[r²SCAN] Ba2AgGa2O6 (C2/m): reflectance R at λ = 589 nm = 12.28 %, RI at 589 nm = 2.074, imaginary part of the refractive index at 589 nm = 0.086, RI at 193 nm = 2.023, imaginary part of the refractive index at 193 nm = 0.743
[r²SCAN] tetragonal Ni7GaAs2 (nickel gallium arsenide) (I4/mmm): reflectance R at λ = 589 nm = 63.53 %, RI at 589 nm = 2.237, imaginary part of the refractive index at 589 nm = 3.750, RI at 193 nm = 1.723, imaginary part of the refractive index at 193 nm = 1.820
[r²SCAN] orthorhombic GeSe2 (Pbcn): reflectance R at λ = 589 nm = 43.53 %, RI at 589 nm = 3.860, imaginary part of the refractive index at 589 nm = 1.930, RI at 193 nm = 1.340, imaginary part of the refractive index at 193 nm = 2.110 [experiment: GeSe2 (phase not stated): refractive index 3.32 (at 589 nm, greatest principal value)]